First-principles data

Within r2SCAN, B2 NdTl is found to have an elastic constant (C11) of 68.3 GPa, an elastic constant (C12) of 52.9 GPa and an elastic constant (C44) of 33.6 GPa.

Within r2SCAN+rVV10, HfSiTe (No. 129) is found to have an elastic constant (C11) of 196 GPa, an elastic constant (C12) of 39.4 GPa, an elastic constant (C13) of 25.3 GPa, an elastic constant (C33) of 42.5 GPa, an elastic constant (C44) of 29.4 GPa and an elastic constant (C66) of 80.8 GPa.

Sc3Zr2Ni2 (No. 12) was studied in r2SCAN, where its elastic constant (C44) equals 31.3 GPa, its elastic constant (C55) equals 34.2 GPa, its elastic constant (C66) equals 43.5 GPa, its elastic constant (C15) equals -5.3 GPa, its elastic constant (C25) equals -2.8 GPa and its elastic constant (C35) equals -6.5 GPa.

Within r2SCAN+rVV10, CaSnTe2 (P4/mmm) is found to have an elastic constant (C11) of 80.9 GPa, an elastic constant (C12) of 42.7 GPa, an elastic constant (C13) of 9.7 GPa, an elastic constant (C33) of 113 GPa, an elastic constant (C44) of 14.6 GPa and an elastic constant (C66) of 52.6 GPa.

Within r2SCAN, La12Ni6Zn (No. 204) is found to have an elastic constant (C11) of 60.9 GPa, an elastic constant (C12) of 26.7 GPa and an elastic constant (C44) of 11.1 GPa.

Within r2SCAN, Sr3Ag2Zn4 (No. 12) is found to have an elastic constant (C44) of 13.7 GPa, an elastic constant (C55) of 13.2 GPa, an elastic constant (C66) of 14.7 GPa, an elastic constant (C15) of -6.4 GPa, an elastic constant (C25) of -8.0 GPa and an elastic constant (C35) of -6.2 GPa.

ZrNb3Fe8 (No. 160) was studied in r2SCAN, where its elastic constant (C11) equals 286 GPa, its elastic constant (C12) equals 96.6 GPa, its elastic constant (C13) equals 95.8 GPa, its elastic constant (C33) equals 291 GPa, its elastic constant (C44) equals 85.8 GPa and its elastic constant (C14) equals -10.3 GPa.

Within r2SCAN, SrNbVO6 (P3) is found to have an elastic constant (C11) of 208 GPa, an elastic constant (C12) of 97.4 GPa, an elastic constant (C13) of 52.6 GPa, an elastic constant (C33) of 105 GPa, an elastic constant (C44) of 40.2 GPa and an elastic constant (C14) of -7.4 GPa.